Simulation summary

Within r²SCAN+D3(BJ), an isolated sheet of ZrSeHI (bilayer, parallel stacking, Se over Zr) is found to have a bilayer E_bind per unit area of 0.327 J/m2.
A sheet of GaTeSiAs (two layers, parallel, Te over Si) was studied in r²SCAN+D3(BJ), where its bilayer E_bind per unit area equals 0.280 J/m2.
Within r²SCAN+rVV10, a sheet of SnAt2 (two layers, turned 180°, At over At) is found to have a bilayer E_bind per unit area of 0.130 J/m2.